First-principles data

* Ga<sub>4</sub>CdSb<sub>4</sub>S (space group R3m), holes in the valence band: HSE06 + SOC Seebeck coefficient at 900 K (doping 1e+18 per cm³) 298 μV/K, Seebeck coefficient at 900 K (doping 1e+19 per cm³) 270 μV/K, Seebeck coefficient at 900 K (doping 1e+20 per cm³) 131 μV/K
* Bi<sub>2</sub>SrO<sub>4</sub> (space group R-3m), conduction-band electrons: r2SCAN + SOC Seebeck coefficient at 900 K (doping 1e+18 per cm³) -792 μV/K, Seebeck coefficient at 900 K (doping 1e+19 per cm³) -594 μV/K, Seebeck coefficient at 900 K (doping 1e+20 per cm³) -395 μV/K, Seebeck coefficient at 900 K (doping 1e+21 per cm³) -195 μV/K
* Ag<sub>3</sub>AsSe<sub>4</sub> (space group I-42m), holes in the valence band: r2SCAN + SOC (remark: The undoped crystal's own electrons and holes change the coefficient by 10 μV/K or more up to 10¹⁹ per cm³ at 300 K, up to 10²⁰ at 600 K and up to 10²⁰ at 900 K, and the second set's often at heavier doping and lower temperature too. Those values, of which some even have their sign reversed, hang on the gap, and on giving electrons and holes the same relaxation time. r2SCAN usually makes a gap too narrow. HSE06 gives these bands a gap of 0.56 eV) Seebeck coefficient at 900 K (doping 1e+18 per cm³) -43 μV/K, Seebeck coefficient at 900 K (doping 1e+19 per cm³) -17 μV/K, Seebeck coefficient at 900 K (doping 1e+20 per cm³) 197 μV/K, Seebeck coefficient at 900 K (doping 1e+21 per cm³) 185 μV/K
* sudovikovite (platinum diselenide), holes in the valence band: r2SCAN + SOC (remark: The undoped crystal's own electrons and holes change the coefficient by 10 μV/K or more up to 10²⁰ per cm³ at 300 K, up to 10²⁰ at 600 K and up to 10²¹ at 900 K, and the second set's often at heavier doping and lower temperature too. Those values, of which some even have their sign reversed, hang on the overlap, and on giving electrons and holes the same relaxation time. r2SCAN can close a real gap. HSE06 gives these bands no gap) Seebeck coefficient at 900 K (doping 1e+18 per cm³) -81 μV/K, Seebeck coefficient at 900 K (doping 1e+19 per cm³) -78 μV/K, Seebeck coefficient at 900 K (doping 1e+20 per cm³) -52 μV/K, Seebeck coefficient at 900 K (doping 1e+21 per cm³) 78 μV/K
* Sm<sub>2</sub>O<sub>2</sub>Se (space group P-3m1), holes in the valence band: HSE06 Seebeck coefficient at 900 K (doping 1e+18 per cm³) 700 μV/K, Seebeck coefficient at 900 K (doping 1e+19 per cm³) 502 μV/K, Seebeck coefficient at 900 K (doping 1e+20 per cm³) 305 μV/K, Seebeck coefficient at 900 K (doping 1e+21 per cm³) 119 μV/K
* Ta<sub>3</sub>B<sub>2</sub> (space group P4/mbm), conduction-band electrons: r2SCAN + SOC (remark: The undoped crystal's own electrons and holes change the coefficient by 10 μV/K or more up to 10²¹ per cm³ at 300 K, up to 10²¹ at 600 K and up to 10²¹ at 900 K, and the second set's often at heavier doping and lower temperature too. Those values, of which some even have their sign reversed, hang on the overlap, and on giving electrons and holes the same relaxation time. r2SCAN can close a real gap) Seebeck coefficient at 900 K (doping 1e+18 per cm³) 15 μV/K, Seebeck coefficient at 900 K (doping 1e+19 per cm³) 15 μV/K, Seebeck coefficient at 900 K (doping 1e+20 per cm³) 15 μV/K, Seebeck coefficient at 900 K (doping 1e+21 per cm³) 16 μV/K
* In<sub>2</sub>Sr (space group P6<sub>3</sub>/mmc), holes in the valence band: r2SCAN + SOC (remark: The undoped crystal's own electrons and holes change the coefficient by 10 μV/K or more up to 10²⁰ per cm³ at 300 K, up to 10²⁰ at 600 K and up to 10²⁰ at 900 K, and the second set's often at heavier doping and lower temperature too. Those values, of which some even have their sign reversed, hang on the overlap, and on giving electrons and holes the same relaxation time. r2SCAN can close a real gap. HSE06 gives these bands no gap) Seebeck coefficient at 900 K (doping 1e+18 per cm³) -58 μV/K, Seebeck coefficient at 900 K (doping 1e+19 per cm³) -57 μV/K, Seebeck coefficient at 900 K (doping 1e+20 per cm³) -46 μV/K, Seebeck coefficient at 900 K (doping 1e+21 per cm³) 43 μV/K
* ZnSnP2 (space group P-4m2), holes: r2SCAN + SOC (remark: The undoped crystal's own electrons and holes change the coefficient by 10 μV/K or more up to 10¹⁸ per cm³ at 900 K, and the second set's often at heavier doping and lower temperature too. Those values hang on the gap, and on giving electrons and holes the same relaxation time. r2SCAN usually makes a gap too narrow. HSE06 gives these bands a gap of 1.27 eV) Seebeck coefficient at 900 K (doping 1e+18 per cm³) 488 μV/K, Seebeck coefficient at 900 K (doping 1e+19 per cm³) 474 μV/K, Seebeck coefficient at 900 K (doping 1e+20 per cm³) 284 μV/K, Seebeck coefficient at 900 K (doping 1e+21 per cm³) 118 μV/K
* Ge<sub>2</sub>SiS<sub>6</sub> (space group Ibam), holes in the valence band: HSE06 + SOC Seebeck coefficient at 900 K (doping 1e+18 per cm³) 715 μV/K, Seebeck coefficient at 900 K (doping 1e+19 per cm³) 516 μV/K, Seebeck coefficient at 900 K (doping 1e+20 per cm³) 320 μV/K, Seebeck coefficient at 900 K (doping 1e+21 per cm³) 133 μV/K
* MgCaBaAsP (space group Cmc2<sub>1</sub>), conduction-band electrons: HSE06 + SOC Seebeck coefficient at 900 K (doping 1e+18 per cm³) -548 μV/K, Seebeck coefficient at 900 K (doping 1e+19 per cm³) -352 μV/K, Seebeck coefficient at 900 K (doping 1e+20 per cm³) -174 μV/K, Seebeck coefficient at 900 K (doping 1e+21 per cm³) -81 μV/K
* GaScO<sub>3</sub> (space group C2/c), holes in the valence band: r2SCAN + SOC Seebeck coefficient at 900 K (doping 1e+18 per cm³) 760 μV/K, Seebeck coefficient at 900 K (doping 1e+19 per cm³) 562 μV/K, Seebeck coefficient at 900 K (doping 1e+20 per cm³) 363 μV/K, Seebeck coefficient at 900 K (doping 1e+21 per cm³) 165 μV/K
* ilmenite-type CuVO3 (space group R-3), holes: r2SCAN + SOC (remark: The undoped crystal's own electrons and holes change the coefficient by 10 μV/K or more up to 10¹⁹ per cm³ at 600 K and up to 10²⁰ at 900 K, and the second set's often at heavier doping and lower temperature too. Those values, of which some even have their sign reversed, hang on the gap, and on giving electrons and holes the same relaxation time. r2SCAN usually makes a gap too narrow. HSE06 gives these bands a gap of 1.43 eV) Seebeck coefficient at 900 K (doping 1e+18 per cm³) -103 μV/K, Seebeck coefficient at 900 K (doping 1e+19 per cm³) -70 μV/K, Seebeck coefficient at 900 K (doping 1e+20 per cm³) 214 μV/K, Seebeck coefficient at 900 K (doping 1e+21 per cm³) 300 μV/K
* LiSAF (space group P-31c), conduction-band electrons: HSE06 + SOC Seebeck coefficient at 900 K (doping 1e+18 per cm³) -567 μV/K, Seebeck coefficient at 900 K (doping 1e+19 per cm³) -370 μV/K, Seebeck coefficient at 900 K (doping 1e+20 per cm³) -185 μV/K
* CaNb2O4 (space group Pbcm), holes: r2SCAN + SOC Seebeck coefficient at 900 K (doping 1e+18 per cm³) 598 μV/K, Seebeck coefficient at 900 K (doping 1e+19 per cm³) 401 μV/K, Seebeck coefficient at 900 K (doping 1e+20 per cm³) 212 μV/K, Seebeck coefficient at 900 K (doping 1e+21 per cm³) 80 μV/K
* SnCaBa (space group Pnma), conduction-band electrons: HSE06 + SOC Seebeck coefficient at 900 K (doping 1e+18 per cm³) -244 μV/K, Seebeck coefficient at 900 K (doping 1e+19 per cm³) -313 μV/K, Seebeck coefficient at 900 K (doping 1e+20 per cm³) -176 μV/K, Seebeck coefficient at 900 K (doping 1e+21 per cm³) -88 μV/K
* β-lithium aluminide, conduction-band electrons: r2SCAN + SOC (remark: The undoped crystal's own electrons and holes change the coefficient by 10 μV/K or more up to 10²¹ per cm³ at 300 K, up to 10²¹ at 600 K and up to 10²¹ at 900 K, and the second set's often at heavier doping and lower temperature too. Those values hang on the overlap, and on giving electrons and holes the same relaxation time. r2SCAN can close a real gap. HSE06 gives these bands no gap) Seebeck coefficient at 900 K (doping 1e+18 per cm³) -27 μV/K, Seebeck coefficient at 900 K (doping 1e+19 per cm³) -27 μV/K, Seebeck coefficient at 900 K (doping 1e+20 per cm³) -31 μV/K, Seebeck coefficient at 900 K (doping 1e+21 per cm³) -56 μV/K